Simulation summary

formula	space group	method	calculated E_gap [eV]
SbICl2	Pnma	r2SCAN+rVV10	3.00